compound & symmetry & functional & spectral width of the hyperbolic regime [eV] & interband ε$_{2}$ averaged over 800–2500 nm \\
\hline
CaEuPb$_{2}$ & P4/mmm & r2SCAN meta-GGA & 0.00 & 35 \\
Sr3Pd2Au2Sn4 & Immm & r2SCAN meta-GGA & 0.00 & 27 \\
Sr$_{2}$PdAl$_{7}$ & P$\bar{4}$m2 & r2SCAN meta-GGA & 0.00 & 27 \\
Sc$_{2}$RuBi & P4/mmm & r2SCAN meta-GGA & 0.00 & 34 \\
CaPdAl$_{3}$ & P2$_{1}$/m & r2SCAN meta-GGA & 0.00 & 37 \\
PtCuAu$_{6}$ & P4/mmm & r2SCAN meta-GGA & 0.00 & 27 \\
Y$_{2}$Rh$_{5}$Zn$_{2}$Sb & P4/mbm & r2SCAN meta-GGA & 0.00 & 36 \\
FeNi$_{9}$Ge$_{2}$ & P4/mmm & r2SCAN meta-GGA & 0.00 & 67 \\
La$_{4}$Pt$_{2}$Cu$_{5}$ & P2/m & r2SCAN meta-GGA & 0.00 & 39 \\